First-principles data

BEEF-vdW gives orthorhombic Hf<sub>2</sub>ZrTi<sub>3</sub>In<sub>2</sub> (Fmmm, orthorhombic) a density of states N(E) averaged over approximately E<sub>F</sub> ± 0.4 eV of 1.188 states/eV per atom and an enthalpy of mixing ΔH<sub>mix</sub> from the P4/mmm end members HfTi<sub>2</sub>In and HfZr<sub>2</sub>In of 15.64 meV per atom.